DFT results

HSE06 gives Ca3GaO in Pm-3m (+1.6% biaxial strain in the (001) plane) a mean density of states in a window of roughly ±0.2 eV centred on EF of 0.505 states/eV per atom.
r²SCAN+rVV10 gives platinum(111) grown on Ca3PN(100), coincidence cell 3 (remark: this method failed a lab check: work of separation) a work of separation of 2.27 J/m2.
r²SCAN+U+rVV10 predicts that CsNiInCl6 in P312 has an effective mass of holes in the a–b plane of 5.2 mₑ and a hole effective mass along the c axis of 22 mₑ.
r²SCAN+rVV10 gives NaHgBrF2 in P21/m an EFG tensor eigenvalue Vzz for Na of 1.60 ×10²¹ V/m², an electric field gradient asymmetry η at the sodium nucleus of 0.73, a magnitude of the Na quadrupole coupling constant of 4.03 MHz, a highest ν_NQR(Na) of 2.19 MHz, an EFG tensor eigenvalue Vzz for Br of 38.7 ×10²¹ V/m² and an electric field gradient asymmetry η at the bromine nucleus of 0.08.
rev-vdW-DF2 gives GeBi2 in Pbam a mass density of 8.252 g/cc, an average nearest-neighbour interatomic distance of 2.778 angstrom, a cell parameter a of 10.95 angstrom, a cell parameter along the b axis of 16.46 angstrom, a lattice parameter c of 4.381 angstrom and an average Bi-site bond length (3 nearest neighbors) of 2.884 angstrom.
r²SCAN+rVV10 with HSE06 band edges gives Pm-3m TiRu(110) on R3c BiAlO3(11-20) (remark: this method failed a lab check: a barrier's change between two metals on one substrate) a Schottky barrier height for electrons of 0.957 eV and a Schottky barrier height for holes of 2.72 eV.
r²SCAN+DMFT at 600 K with a fixed double counting, paramagnetic predicts that Ti2Fe3Pt3 in Pmmm (double counting: fixed, bands: r2scan, kelvin: 600) has an energy gap from paramagnetic DMFT of 0.0 eV, a long-lived local magnetic moment (DMFT) of 1.28 Bohr magnetons and an instantaneous local moment from dynamical mean-field theory of 2.113 Bohr magnetons.
r2SCAN predicts that the (10-10) surface of Sc3Rh2In3 in P-62m (19.2 Å film) has an E_surf of 1.5 J/m2.
r2SCAN gives La3Pd2Au4 in C2/m an interband ε2 at 3 eV of 10 and an interband ε2 at 5 eV of 7.5.
PET-OMat-S (machine-learned potential) predicts that Sc4Ir3 in R-3m (uniaxial strain ∥ [11-20]: +0.5%) has an atomic volume of 19 Å³ per atom.
vdW-DF-C09 predicts that Cu5In (100) in Cmmm (film thickness 5.7 Å) has an E_vac − EF of 4.4 eV.
r2SCAN predicts that DyNiGe3 in Cmmm has an orbital-resolved DOS at EF for Dy 5d (eV⁻¹ per Dy atom) of 0.41, an orbital-resolved DOS at EF for Ni 3d (eV⁻¹ per Ni atom) of 0.28, an orbital-resolved DOS at EF for Ge 4s (eV⁻¹ per Ge atom) of 0.021 and an orbital-resolved DOS at EF for Ge 4p (eV⁻¹ per Ge atom) of 0.14.
r2SCAN predicts that BaCaRu2O6 in P3m1 has an atomic volume of 14 Å³ per atom.
r²SCAN+U gives Ni11V2O16 in Cm (remark: the magnetic order is undecided) a largest atom-resolved magnetic moment of 1.66 Bohr magnetons, a magnetization of 0.33 T and an energy of the lowest non-ferromagnetic order relative to the ferromagnetic state of -70 meV per magnetic atom.
HSE06 + spin-orbit coupling predicts that Ba2GeAs2 in P21/c has a σ/τ (undoped, 600 K) of 0.0012 ×10¹⁸ per Ω m s and a σ/τ (undoped, 900 K) of 0.039 ×10¹⁸ per Ω m s.
r²SCAN+rVV10 shifted to the HSE06 gap gives Cs3CdBr5 in I4/mcm a photon energy hν at the 1 per micron onset of direct absorption of 4.44 eV, a calculated absorption threshold measured from the band-gap energy of 0.09 eV, a photon energy hν at the 10 per micron onset of direct absorption of 5.69 eV, a direct optical absorption coefficient α at λ = 589 nm of 0.00 per μm and an ideal PCE at 0.5 μm absorber thickness (direct transitions only) of 0.0 %.
r²SCAN+rVV10 gives CdZnSe2 (100) in P-4m2 (top layer CdSe, then ZnSe, from the bulk band edges) a surface electron affinity χ of 4.5 eV.
HSE06 predicts that a Si-on-Al substitution (Si(Al)) in Sr6Y2Al4O15 in C2 (Wyckoff site 4c, atomic coordinates 0.01, 0.5, 0.23) has a trap level Et − Ev (−1/+1) of 5.28 eV and a trap depth Ec − Et (−1/+1) of 0.45 eV.
r²SCAN+rVV10 predicts that CsAuSe2 in Cmcm has an electron effective mass m* of 0.66 mₑ.
r²SCAN+rVV10 predicts that pentavanadium trisilicide (101) grown on aluminum nitride (10-10) (remark: this method failed a lab check: work of separation) has a work of separation of 2.82 J/m2.
r²SCAN + spin-orbit coupling predicts that conduction electrons in strontium cyanate in R3c has a Seebeck coefficient at 600 K and a carrier concentration of 1e+18 cm⁻³ of -763 uV/K, a Seebeck coefficient at 600 K and a carrier concentration of 1e+19 cm⁻³ of -564 uV/K, a Seebeck coefficient at 600 K and a carrier concentration of 1e+20 cm⁻³ of -366 uV/K and a Seebeck coefficient at 600 K and a carrier concentration of 1e+21 cm⁻³ of -165 uV/K.
HSE06 predicts that KCuC2 in P4/mmm has a heat of formation of 0.2 eV atom⁻¹.
r2SCAN gives Ba4Zn3Ga in Pmm2 a shear modulus G of 11 GPa and an elastic modulus (E) of 28 GPa.
r2SCAN gives MgIn15Sn4 in P4/mmm an optical absorption per unit volume of a small spherical particle in water between 400 and 700 nm of 4.1 μm²/μm³ and an optical absorption per unit volume of a small spherical particle in water between 700 and 1350 nm of 1.1 μm²/μm³.